Calculated properties

Q: What does HSE06 give for Br_S in BaS₃ (P-42₁m) (at (0.18, 0.68, 0.48) on a 4e lattice site)?
A: The transition level above valence band (+1/0) is 0.55 eV, the transition level below conduction band (+1/0) is 1.92 eV, the transition level above valence band (0/-1) is 1.21 eV and the transition level below conduction band (0/-1) is 1.26 eV.

Q: What does HSE06 give for Hᵢ in Li₃NaSiO₄ (I4₁/a)?
A: The transition level above valence band (+1/-1) is 4.44 eV and the transition level below conduction band (+1/-1) is 2.04 eV.

Task: estimate the r²SCAN with HSE06 band edges result for Pᵢ in ordered In₀.₅Al₀.₅P (I-42d) (remark: further charges may be stable).
Answer: transition level above valence band (+3/+1) 0.12 eV, transition level below conduction band (+3/+1) 2.23 eV, transition level above valence band (+1/0) 1.13 eV, transition level below conduction band (+1/0) 1.22 eV, transition level above valence band (0/-1) 1.46 eV and transition level below conduction band (0/-1) 0.90 eV

Task: estimate the r²SCAN with HSE06 band edges result for N_S in HgCu₂SiTeS₃ (Cm) (2a site at (0.89, 0, 0.73)) (remark: further charges may be stable).
Answer: transition level above valence band (0/-1) 0.58 eV and transition level below conduction band (0/-1) 0.63 eV